Computed values

formula & space group & method & remark & result \\
\hline
AuCuAl & P3m1 & HSE06 hybrid DFT & - & unit cell volume (3 atoms) 44.37 Å³; volume per atom 14.79 Å³ \\
SrCaGe & F$\bar{4}$3m, #216 & PET-OMat-S+D3(BJ) (machine-learned potential) & - & unit cell volume 397.7 Å³; number of formula units Z 4 \\
K$_{2}$MgCdBi$_{2}$ & P$\bar{4}$m2, #115 & r2SCAN meta-GGA & - & unit cell volume 201.9 Å³; number of formula units Z 1 \\
LaBi$_{3}$In$_{4}$O$_{12}$ & Pm, #6 & DFT (PBEsol) & - & unit cell volume 274.8 Å³; number of atoms in the cell 20 \\
α-molybdenum ditelluride & - & vdW-DF2 & - & unit cell volume 182.7 Å³; number of formula units Z 2 \\
Na$_{2}$B$_{4}$N$_{5}$H & Pnma, #62 & r2SCAN meta-GGA & - & unit cell volume 524.2 Å³; number of formula units Z 4 \\
Cu2Ag2Al & I4/mmm & DFT (PBEsol) & - & unit cell volume 140.7 Å³; number of formula units Z 2 \\
NbSi$_{5}$C$_{6}$ & P$\bar{4}$m2, #115 & r2SCAN meta-GGA & - & unit cell volume 131.8 Å³; number of atoms in the cell 12 \\
AgSiTe$_{2}$ & P$\bar{1}$, #2 & r2SCAN+rVV10 & - & unit cell volume (Z = 4) 491.5 Å³ \\
NaBiS2 & R3m & r2SCAN meta-GGA & - & unit cell volume (hexagonal axes) 292.7 Å³; number of atoms in the cell 12 \\
AuAlS$_{2}$ & Pccm, #49 & DFT-LDA & doubtful: it relaxed to a cell whose proportions differ from the given one's by over 8% & unit cell volume (8 atoms) 159.2 Å³; volume per atom 19.90 Å³ \\
Ti$_{4}$Se$_{3}$S & C2, #5 & DFT (PBEsol) & - & unit cell volume 255.2 Å³; number of formula units Z 2 \\
HInO2 & Pmn21 & DFT (PBE) & - & unit cell volume (Z = 2) 83.24 Å³ \\
Mn$_{2}$FeNi$_{5}$ & Pmmm, #47 & MEAM (force field) & - & unit cell volume (8 atoms) 91.56 Å³; volume per atom 11.44 Å³ \\
cubic BaMoO$_{3}$ & - & SCAN & - & unit cell volume 66.08 Å³; number of formula units Z 1 \\
skutterudite rhodium triphosphide & - & r2SCAN meta-GGA & - & unit cell volume 517.1 Å³; number of atoms in the cell 32; volume per atom 16.16 Å³ \\
Rb2Sn2O3 & R-3m & r2SCAN meta-GGA & - & unit cell volume (hexagonal axes) 489.3 Å³; number of formula units Z 3 \\
ScPb$_{2}$TaS$_{6}$ & Fm$\bar{3}$m, #225 & DFT (PBE) & - & unit cell volume (Z = 4) 943.3 Å³; volume per atom 23.58 Å³ \\
TaPt$_{2}$Se$_{2}$S$_{3}$Te & Cm, #8 & rev-vdW-DF2 & - & unit cell volume (Z = 2) 381.6 Å³; volume per atom 21.20 Å³ \\
Lu6PS4 & Cmcm & HISS & - & unit cell volume (Z = 4) 896.0 Å³; volume per atom 20.36 Å³ \\
BaMg$_{2}$Zn$_{2}$Sn$_{2}$ & R$\bar{3}$m, #166 & r2SCAN meta-GGA & - & unit cell volume (hexagonal axes, 21 atoms) 524.6 Å³ \\
Fr2NaAs & P63/mmc & r2SCAN+rVV10 & - & unit cell volume (8 atoms) 346.6 Å³ \\
zinc-blende SiGe & - & PET-MAD-S 1.6 (machine-learned potential) & - & unit cell volume 171.3 Å³; number of formula units Z 4 \\
V2Pb & I4/mmm & PET-OMat-S (machine-learned potential) & - & unit cell volume (Z = 2) 102.2 Å³ \\
HgCd$_{4}$Cl$_{8}$ & C2/m, #12 & r2SCAN+rVV10 & - & unit cell volume (Z = 2) 670.3 Å³ \\
CdZn$_{5}$O$_{6}$ & P31m, #157 & r2SCAN meta-GGA & - & unit cell volume (12 atoms) 149.4 Å³; volume per atom 12.45 Å³ \\
L21 GdAg$_{2}$In & - & PET-OMat-S (machine-learned potential) & - & unit cell volume (Z = 4) 350.1 Å³ \\
Li$_{12}$Al$_{3}$Si$_{4}$ & I$\bar{4}$3d, #220 & DFT (PBEsol) & - & unit cell volume 1133 Å³; number of atoms in the cell 76; volume per atom 14.91 Å³ \\
BaMn2As2 & I4/mmm & PBE+U & - & unit cell volume 251.0 Å³; number of formula units Z 2 \\
Y$_{12}$Fe$_{6}$In & Im$\bar{3}$, #204 & r2SCAN meta-GGA & - & unit cell volume (38 atoms) 952.7 Å³ \\
CuBiO$_{2}$ & P4mm, #99 & PBE+D3(BJ) & - & unit cell volume (Z = 1) 56.51 Å³ \\
KZnSb & P6$_{3}$/mmc, #194 & r2SCAN meta-GGA & - & unit cell volume (Z = 2) 187.0 Å³ \\